Computed values

[DFT-PBEsol] Ti3NiSi4 [Pm]: unit cell volume = 110.0 Å³, number of formula units Z = 1
[MACE-MPA-0 (machine-learned potential)] YTaN2O [Fmm2]: unit cell volume = 510.8 Å³, number of atoms in the cell = 40, volume per atom = 12.77 Å³
[DFT-r2SCAN] Ba8AuIn2 [C2/m]: unit cell volume = 988.6 Å³, number of formula units Z = 2
[MACE-MPA-0+D3(BJ) (machine-learned potential)] Zn3CdO2S2 [C2]: unit cell volume (16 atoms) = 261.8 Å³, volume per atom = 16.36 Å³
[MACE-MPA-0 (machine-learned potential)] WPt5 [P2/m]: unit cell volume (6 atoms) = 93.81 Å³
[DFT-r2SCAN] Ca3Rh3Si2 [Pnma]: unit cell volume (Z = 4) = 633.0 Å³
[PET-OMAD-S (machine-learned potential)] Sr5Mg [P-6m2]: unit cell volume = 285.0 Å³, number of formula units Z = 1
[DFT-PBEsol] MgCuSn [F-43m]: unit cell volume (12 atoms) = 233.2 Å³, volume per atom = 19.44 Å³
[DFT-r2SCAN] Mg2Ni [I4/mcm]: unit cell volume (12 atoms) = 201.6 Å³, volume per atom = 16.80 Å³
[DFT-PBEsol] Na2SrS2 [P-3m1]: unit cell volume = 120.8 Å³, number of atoms in the cell = 5
[DFT-PBEsol] CSi4 [Imm2]: unit cell volume (Z = 4) = 309.0 Å³
[DFT-r2SCAN] PtPdCo2 [Cmmm]: unit cell volume (Z = 2) = 105.9 Å³, volume per atom = 13.24 Å³
[optB86b-vdW] HfZrRe2Si2 [Pm]: unit cell volume = 285.7 Å³, number of atoms in the cell = 18, volume per atom = 15.87 Å³
[HSEsol] ScAsO3 [R3m]: unit cell volume (hexagonal axes) = 212.1 Å³, number of atoms in the cell = 15
[DFT-r2SCAN] Pd3Pt4Ge [I4/mmm]: unit cell volume = 240.2 Å³, number of atoms in the cell = 16
[DFT-PBE] Cu3Au-type PdCu3: unit cell volume (4 atoms) = 51.06 Å³
[r2SCAN+U] NiMo(BO3)2 [R-3]: unit cell volume (hexagonal axes, Z = 3) = 279.6 Å³
[r2SCAN+rVV10] Rb2CaSnPo4 [P2/m]: unit cell volume (Z = 1) = 316.3 Å³, volume per atom = 39.54 Å³
[DFT-r2SCAN] Rh5Ir4Cu [P4/mmm]: unit cell volume = 137.2 Å³, number of atoms in the cell = 10
[rev-vdW-DF2] BiSbTe3 [P2/m]: unit cell volume (Z = 2) = 338.6 Å³
[DFT-r2SCAN] Fe4GeO8 [R3m]: unit cell volume (hexagonal axes) = 420.4 Å³, number of atoms in the cell = 39, volume per atom = 10.78 Å³
[DFT-HSE06] Ag5PO4Te [P4/nmm]: unit cell volume (22 atoms) = 371.3 Å³
[DFT-r2SCAN] MgV2N3 [P6_3/mmc]: unit cell volume (12 atoms) = 106.0 Å³
[DFT-HSE06] Sr6ZrO8 [Fm-3m]: unit cell volume (Z = 4) = 1045 Å³
[DFT-r2SCAN] MoRe3C2 [P-6m2]: unit cell volume = 70.08 Å³, number of formula units Z = 1
[HSEsol] CsKNaSb [P-3m1]: unit cell volume (8 atoms) = 321.8 Å³
[DFT-r2SCAN] LuAlC [Cmcm]: unit cell volume = 198.6 Å³, number of formula units Z = 4, volume per atom = 16.55 Å³
[DFT-r2SCAN] In3RhGa2 [Immm]: unit cell volume = 240.6 Å³, number of formula units Z = 2
[MACE-MPA-0 (a learned potential that was trained on PBE), at its own relaxed structure and not DFT's] Zr2Ag [I4/mmm]: unit cell volume (Z = 2) = 128.9 Å³
[GFN1-xTB (tight binding)] SiGeC14 [Imm2]: unit cell volume = 227.0 Å³, number of formula units Z = 2
[r2SCANh] Mg3Cd3Se4Te2 [P3m1]: unit cell volume = 354.7 Å³, number of atoms in the cell = 12, volume per atom = 29.55 Å³
[MACE-MPA-0 (machine-learned potential)] fluorite-type MgF2: unit cell volume = 122.7 Å³, number of atoms in the cell = 12